{"formula": "CsRbAg6Te4", "sg": "C2/m", "xc": "HSE06 hybrid DFT", "shortest Ag nearest-neighbour distance [angstrom]": 2.667, "first-shell Ag bond distance (max.) [angstrom]": 3.103}